First-principles data

Formula, Symmetry, System, Functional, Total magnetic moment per cell [μ_B], Maximum local spin moment [μ_B]
In2ScNaCl6, "R3, no. 146", "neutral V(In) (site 1 of 2), 30 atoms/cell", TASK, 1, 0.449